r²SCAN run on As3 Si1 Zn2 (space group Imm2) finished: enthalpy of formation = -0.21 eV per atom
r²SCAN run on Mg2Ag3Ga (space group Cmmm) finished: enthalpy of formation = -0.13 eV per atom
LDA run on Li2 Nb1 O6 Ta1 (space group P1) (remark: doubtful: it includes the strain energy of another functional's geometry) finished: enthalpy of formation = -2.91 eV per atom
MACE-MPA-0 (machine-learned potential) run on N4 P1 Sc1 Zn2 (space group I-4) finished: enthalpy of formation = -0.74 eV per atom
r²SCAN run on Hf15Co (space group Cmmm) finished: enthalpy of formation = 0.13 eV per atom
r2SCAN+rVV10 run on In2Se3 (space group Cm), no spin finished: enthalpy of formation = -0.64 eV per atom [lab value: In2Se3 (SOL-A): formation enthalpy -78 kcal/mol (298 K)]
r²SCAN run on Al12 Ru4 Y3 (space group P6_3/mmc) finished: enthalpy of formation = -0.72 eV per atom
r²SCAN run on Ga0.031B0.969N (space group F-43m), randomly mixed alloy finished: enthalpy of formation = -1.25 eV per atom
r2SCAN+D4 run on Bi1 Hg1 S4 Sb1 (space group C2/m) finished: enthalpy of formation = -0.35 eV per atom
r2SCAN+rVV10 run on KTlCu2Cl4 (space group I222) finished: enthalpy of formation = -1.17 eV per atom
r²SCAN run on Fe5 Ga1 Ni6 (space group Immm) finished: enthalpy of formation = -0.14 eV per atom
r2SCAN+U run on Cu5Mn2O10 (space group P-1) finished: enthalpy of formation = -0.99 eV per atom
HSE06 run on Mg1 Pt1 Ti1 Zn1 (space group F-43m) (remark: doubtful: it includes the strain energy of another functional's geometry) finished: enthalpy of formation = -0.64 eV per atom
LDA run on Al1 Co1 Ir1 Ti1 (space group Pmmm) (remark: doubtful: it includes the strain energy of another functional's geometry) finished: enthalpy of formation = -0.76 eV per atom
r²SCAN run on tetragonal potassium azide finished: enthalpy of formation = -0.19 eV per atom [lab value: formation enthalpy -0.33 kcal/mol]
r²SCAN run on La5Al2Sb (space group I4/mcm) finished: enthalpy of formation = -0.62 eV per atom